Task: estimate the DFT-r2SCAN result for ScTi2Co2 (space group I4/mmm).
Answer: rigidity modulus 39.9 GPa, Young's modulus 109 GPa, Poisson's coefficient ν 0.37, theoretical density 5.44 g/cc, bulk modulus 139 GPa and universal elastic anisotropy (A$_U$) 0.55

Task: estimate the r2SCAN+U result for CoCuO$_8$S$_2$ (space group P2$_1$/c).
Answer: ⟨μ$_{spin}$(Cu)⟩ including induced moments 1 Bohr magnetons and ⟨μ$_{spin}$(Co)⟩ including induced moments 3 Bohr magnetons

Task: estimate the r2SCAN+D3(BJ) result for CCl$_2$Lu$_2$ (space group R$\bar{3}$m) (under 4.5 GPa).
Answer: volume 18.5 Å³ per atom

Q: What does DFT-r2SCAN give for AlSc$_3$Si$_2$ (space group Immm)?
A: The maximum ρλ over the transport axes is 38.8 ×10⁻¹⁶ Ω m².

Q: What does r2SCAN+rVV10 give for C5H7Cl2N5 (space group Pnma)?
A: The calculated VBM–CBM gap is 3.00 eV.

Q: What does PBE0 give for C$_{\mathrm{O}}$–F$_{\mathrm{O}}$ in quartz (silica) (space group P3$_2$21) (remark: C_O–F_O(+1) has rearranged away from the named sites; C_O–F_O(0) has rearranged away from the named sites)?
A: The charge-state transition level (1+/0) referenced to the VBM is 1.85 eV.

In the lab, VN (Fm-3m) shows a shear modulus of 142 GPa (NaCl type) and a Young's modulus of 357 GPa (NaCl type).
Q: What does DFT-PBEsol give for VN (vanadium nitride) (space group Fm$\bar{3}$m)?
A: The rigidity modulus is 174 GPa and the Young's modulus is 447 GPa.

In the lab, Te (P3121) shows a band gap of 0.33 eV (hexagonal).
Task: estimate the HSE06, corrected for spin-orbit coupling result for trigonal tellurium (space group P3$_1$21).
Answer: calculated VBM–CBM gap 0.80 eV